Calculated properties

| Crystal | Space group | Method | Remark | Result |
|---|---|---|---|---|
| Zn<sub>4</sub>KP<sub>3</sub> | R-3m | r²SCAN + spin-orbit coupling | The undoped crystal's own electrons and holes change the coefficient by 10 μV/K or more up to 10¹⁸ per cm³ at 600 K and up to 10¹⁹ at 900 K, and the second set's often at heavier doping and lower temperature too. Those values, of which some even have their sign reversed, hang on the gap, and on giving electrons and holes the same relaxation time. r2SCAN usually makes a gap too narrow. HSE06 gives these bands a gap of 1.17 eV | undoped conductivity over relaxation time (a, 600 K) 0.021 ×10¹⁸ per Ω m s; undoped conductivity over relaxation time (a, 900 K) 0.38 ×10¹⁸ per Ω m s; undoped conductivity over relaxation time (c, 600 K) 0.0017 ×10¹⁸ per Ω m s; undoped conductivity over relaxation time (c, 900 K) 0.024 ×10¹⁸ per Ω m s |
| Sn<sub>6</sub>Fe<sub>4</sub>Mn<sub>2</sub>Mg | Cmmm | r2SCAN meta-GGA | - | largest atomic moment 3.44 μB; magnetisation 0.00 T; size of the spin polarisation at Fermi level 0.00 %; lead of parallel spins over the best other order -7.2 meV per magnetic atom |
| Ca<sub>3</sub>SeF<sub>3</sub> | R-3 | r2SCAN meta-GGA | - | r2SCAN gap without the coupling 1.15 eV |
| cobalt orthovanadate (Co<sub>3</sub>V<sub>2</sub>O<sub>8</sub>) | P-1 | HSE06 hybrid DFT | - | energy of formation -2.06 eV/atom |
| PbC12N4H10Cl2 | P-1 | HSE06 hybrid DFT | - | theoretical band gap 2.81 eV |
| FeMg<sub>2</sub>F<sub>6</sub> | P4<sub>2</sub>/mnm | r²SCAN+U | - | mean spins with what they induce (Fe) 4 μB |
| Pd<sub>3</sub>Gd | Pm-3m | r2SCAN meta-GGA | - | largest spin moment within a sphere 7.02 μB |
| In<sub>2</sub>IrSc | Cmcm | r2SCAN meta-GGA | - | electrons per atom (filled shells, In 5p) 2.2; band centre from the Fermi level (filled shells, In 5p) -3.38 eV |
| Al<sub>3</sub>GaP<sub>3</sub>As | Pmm2 | r2SCAN meta-GGA | - | volume 21.0 Å³/atom |
| InPt<sub>2</sub>Y<sub>2</sub> | Immm | PET-OMat-S (machine-learned potential) | - | energy of formation -1.04 eV/atom |
| melt-quenched amorphous zirconium-copper (62 at.% Zr and 38 at.% Cu) | - | r2SCAN meta-GGA | a learned potential made the glass | harmonic heat capacity (100 K) 0.220 J/(g K); harmonic heat capacity (150 K) 0.263 J/(g K); harmonic heat capacity (200 K) 0.281 J/(g K); harmonic heat capacity (250 K) 0.291 J/(g K); harmonic heat capacity (300 K) 0.296 J/(g K); harmonic heat capacity (400 K) 0.301 J/(g K) |
| Cu<sub>2</sub>LaBaSi<sub>2</sub> | P-3m1 | r2SCAN meta-GGA | - | plasma frequency 3.32 eV; rms Fermi velocity 5.42 ×10⁵ m/s; resistivity times mean free path 26.2 ×10⁻¹⁶ Ω m²; lowest plasma frequency 0.84 eV; highest plasma frequency 4.02 eV; resistivity times mean free path along best axis 18.1 ×10⁻¹⁶ Ω m² |
| PaBa<sub>2</sub>KO<sub>5</sub> | Immm | r2SCAN meta-GGA | - | energy above hull 40 meV/atom; cohesive energy 5.96 eV/atom; density 5.74 g/cm³; formation energy with spin-orbit coupling -3.135 eV/atom |
| AlTiY<sub>2</sub> | Pmma | r2SCAN meta-GGA | - | volume 24.9 Å³/atom |
| Zn<sub>3</sub>Au<sub>2</sub>Y | P6/mmm | r2SCAN meta-GGA | - | bulk modulus 113 GPa |
| RuLa<sub>4</sub>Si<sub>5</sub>O<sub>18</sub> | P1 | PBE0 | - | theoretical least direct gap 3.53 eV; density 4.52 g/cm³; energy above competing phases 117 meV/atom |